Simulation summary

1. C14H12Cl2Cu2N6 (space group C2/c): HSE06 calculated band-gap energy 2.43 eV
2. catangasite (calcium tantalum gallium silicate), valence-band holes: HSE06 + spin-orbit coupling (remark: The holes are so heavy that they may hop rather than move in bands, which the calculation assumes) S (600 K, doping 1e+18 cm⁻³) 852 uV/K, S (600 K, doping 1e+19 cm⁻³) 654 uV/K, S (600 K, doping 1e+20 cm⁻³) 456 uV/K, S (600 K, doping 1e+21 cm⁻³) 256 uV/K
3. Ni2Pd6Pt (space group C2/m): r2SCAN Ni–Ni nearest-neighbor distance 2.60 Å, nearest-neighbour bond length d(Ni–Pd) 2.60 Å, nearest-neighbour bond length d(Pd–Pt) 2.74 Å
4. PbCd2CoF8 (space group P2/m): r2SCAN+U electron effective mass along a 0.71 m_e, electron effective mass perpendicular to the ab plane 1.3 m_e, b-axis electron effective mass 2.1 m_e
5. CuAs4S3Cl (space group Pbcm): HSE06 calculated band-gap energy 2.33 eV
6. Sr2In2O5(100)/tetragonal germanium dioxide (110): r2SCAN+rVV10 closest atomic contact across the interface 1.80 Å
7. Sr2IrSn8 (space group P4/mmm): r2SCAN ħω_p (intraband, unscreened) 3.38 eV, smallest principal Drude plasma energy ħω_p 2.63 eV, lowest bulk plasmon energy 13.31 eV, quasi-static Q_LSPR (−ε1/ε2) at 633 nm 0.64, total solar absorptance of an opaque surface 29 %, T_lum (film thickness 10 nm) 19 %
8. FeCr2O4 (space group I41/amd), at 600 K: r2SCAN+U lattice thermal conductivity 8.4 W/m·K, κL (isotopically pure) 8.4 W/m·K, lattice contribution to the thermal conductivity with 100 nm grains 5.6 W/m·K, thermal diffusivity due to phonons 2.3 mm²/s, CV/V 3.60 MJ/(m³ K), specific-heat-weighted anharmonic phonon linewidth in percent of frequency 2.2
9. Sr2Ca3Sb4 (space group P21/c): HSE06 + spin-orbit coupling S (undoped, third-best conducting axis, 300 K) 343 uV/K, S (undoped, third-best conducting axis, 600 K) 174 uV/K, S (undoped, third-best conducting axis, 900 K) 126 uV/K
10. rutile tin(IV) oxide, zinc-niobium pair (Zn_Sn–Nb_Sn): HSE06 association energy for EF = Ev + Eg/2 (positive means attraction) 1.47 eV, association energy for n-type limit, EF = Ec (positive means attraction) 1.47 eV, association energy for neutral pair from neutral constituents (positive means attraction) 2.98 eV
11. LaAu2ZnGa(100) slab (space group I-4m2), 8.6 Å thin film: OFR2 calculated band-gap energy 0.00 eV
12. YSbS3 (space group P21/m): r2SCAN+rVV10 modulus of rigidity (G) 32.5 GPa, E-modulus 83.2 GPa, Poisson's ratio 0.28, D_calc 4.44 g/cm^3, B 62.0 GPa, universal anisotropic index 0.26
13. YPd2Zn9 (space group I41/amd): r2SCAN L* value 82, CIELAB a* 4, color parameter b* 5, metric chroma C*ab 7
14. half-Heusler ScAuSn, zirconium substitutional on scandium: HSE06 (remark: further charges may be stable) donor level (+1/0) above Ev 0.29 eV, donor level (+1/0) below Ec 0.02 eV
15. Sc3Mg3Co (space group Fd-3m): r2SCAN nearest-neighbour bond length d(Sc–Co) 2.54 Å, Mg–Mg nearest-neighbor distance 2.92 Å
16. Cs2Pd3USe6 (space group Fmmm): r2SCAN+rVV10 calculated minimum direct band gap 0.36 eV, calculated Eg (with SOC) 0.15 eV
17. CrTi6O12 (space group P-1): r2SCAN+U effective density of states for holes at T = 300 K 3.8e+20 cm^-3, ΔE to next VB (same spin) 0.03 eV, energy separation between the spin-up and spin-down valence-band maxima 2.83 eV
18. a-In40O60 (at.%), indium monovacancy, mean of the individual site values: HSE06 (remark: this method failed its lab check; a learned potential made the glass; often metastable) double acceptor level (−1/−2) above Ev 2.21 eV, double acceptor level (−1/−2) below Ec -0.09 eV
19. MgTe (space group P63/m), at 300 K: r2SCAN+rVV10 frequency at 50% cumulative lattice thermal conductivity 28 cm⁻¹, frequency at 90% cumulative lattice thermal conductivity 95 cm⁻¹
20. Mn3AlB4 (space group Pmmm): r2SCAN largest atomic magnetic moment 2.58 μB, saturation magnetization 0.00 T, abs((N_↑ − N_↓)/(N_↑ + N_↓)) at EF 0.00 %, min(E_non-FM) − EFM -167 meV per magnetic atom
21. scandium dioxide (space group C2/m), valence-band holes: HSE06 + spin-orbit coupling peak relaxation-time-normalized power factor at 300 K 19 ×10¹⁰ W/(m K² s), peak relaxation-time-normalized power factor at 600 K 45 ×10¹⁰ W/(m K² s), peak relaxation-time-normalized power factor at 900 K 63 ×10¹⁰ W/(m K² s)
22. Na2RaSn (space group Pmmn): r2SCAN Na–Na nearest-neighbor distance 3.19 Å, nearest-neighbour bond length d(Na–Sn) 3.27 Å, nearest-neighbour bond length d(Ra–Sn) 3.74 Å
23. CaMnZnP (space group P4/nmm): r2SCAN (remark: metallic, and in good metals electrons carry most of the heat) bulk-to-shear modulus ratio 2.16, longitudinal wave speed cL 4.50 km/s, shear-wave speed cs 2.41 km/s, mean acoustic wave velocity 2.69 km/s, Debye temperature TD 295 K, minimum lattice thermal conductivity 0.70 W/m·K
24. Ti3Ni4Bi4 (space group I-42m): r2SCAN Bi 6p orbital occupancy per atom 3.7, bismuth 6p band centre (filled states only, valence band top at zero) -3.13 eV
25. MgPd4Ga3 (space group R-3m): r2SCAN Pd 4d partial density of states at the Fermi level per eV per Pd atom 0.21, Ga 4s partial density of states at the Fermi level per eV per Ga atom 0.089, Ga 4p partial density of states at the Fermi level per eV per Ga atom 0.31
26. ScCu2Ga/SiGe(100) Schottky contact: r2SCAN with HSE06 band edges (remark: this method failed its lab check) electron barrier height 0.46 eV, hole barrier height 0.57 eV
27. Ca4AsPO (space group I4mm), lithium substitutional on calcium, site multiplicity 4, Wyckoff letter b, coordinates 0, 0.5, 0.17: DD-RSH-CAM acceptor level (0/−1) above Ev 0.02 eV, acceptor level (0/−1) below Ec 2.32 eV
28. FeTaTe5 (space group Cmcm): r2SCAN+rVV10 Vzz at the Fe nucleus 7.80 ×10²¹ V/m², ηQ(Fe) 0.14, Vzz at the Ta nucleus 3.14 ×10²¹ V/m², ηQ(Ta) 0.05, magnitude of CQ(Ta) 240 MHz, highest-frequency Ta NQR line 51.5 MHz
29. CaAgScS3 (space group P21/m), sulfur monovacancy, crystallographic site 2e, x/a = 0.69, y/b = 0.25, z/c = 0.96: r2SCAN with HSE06 band edges (remark: further charges may be stable; From another starting structure this defect rearranged the whole cell, so a lower form exists, its energies are upper limits, and its levels may be wrong) transition level (+2/0) above Ev 0.23 eV, transition level (+2/0) below Ec 1.32 eV
30. K2CdZnF6 (space group Fm-3m): optB88-vdW ΔHf -2.76 eV atom⁻¹
31. WMo2S4Te2 (space group Cm), +2% uniaxial strain along [010], other dimensions held: rVV10 E(ε) − E(0) 4.290 meV/atom, tension-positive uniaxial stress 3.169 GPa
32. V6O11(011) slab (space group P-1): r2SCAN WF 4.63 eV